When NaAs (P2₁/c, monoclinic) is calculated with r2SCAN meta-GGA, the cell volume V is 374.7 Å³, the number of formula units Z is 8 and the volume per atom is 23.42 Å³.

We ran HSEsol on BaGd₂ZnO₅ (Pnma, orthorhombic) and found that its volume of the conventional unit cell (36 atoms) is 500.0 Å³.

When LaPt₂Ag₃ (P6/mmm, hexagonal) is calculated with BLYP, the unit cell volume is 130.4 Å³ and the number of atoms in the cell is 6.

We ran r2SCAN+rVV10 on Nb₄InBi (I4mm, tetragonal) and found that its cell volume V (Z = 2) is 257.6 Å³.